DFT results

r2SCAN gives NiIr2 in Immm, no. 71 a cell volume of 78.18 Å³ and a number of formula units Z of 2.
PET-OMat-S (machine-learned potential) gives GaIn5As3Sb3 in Pmm2, no. 25 a cell volume of 382.8 Å³, a number of formula units Z of 1 and a volume per atom of 31.90 Å³.
LDA gives Mo2Nb4C3N3 in P3m1 a cell volume (12 atoms) of 124.5 Å³.
LDA gives IrCuZnAl in I-4m2, no. 119 a cell volume (8 atoms) of 101.7 Å³.
SevenNet-l3i5 (machine-learned potential) gives Ba2ZrHfO6 in P4/mmm, no. 123 a cell volume of 151.3 Å³ and a number of formula units Z of 1.
PBEsol gives Fe2YO in Imma, no. 74 a cell volume (16 atoms) of 221.2 Å³.
optB88-vdW predicts that Th3N4 in R-3m, no. 166 has a cell volume (hexagonal axes) of 358.3 Å³ and a number of atoms in the cell of 21.
PBE predicts that β-tin Si in I41/amd, no. 141 has a cell volume (4 atoms) of 60.79 Å³.
AM05 gives tetrataenite (FeNi) a cell volume of 21.43 Å³, a number of formula units Z of 1 and a volume per atom of 10.71 Å³.
r2SCAN predicts that Fe4NiP in P3m1 has a cell volume of 67.44 Å³, a number of formula units Z of 1 and a volume per atom of 11.24 Å³.
PET-OMat-S (machine-learned potential) gives L12 CrPd3 (remark: not the ground state) a cell volume of 59.24 Å³, a number of formula units Z of 1 and a volume per atom of 14.81 Å³.
PET-OMAD-S (machine-learned potential) predicts that Nb4CNS2 in P-3m1 has a cell volume of 105.7 Å³ and a number of formula units Z of 1.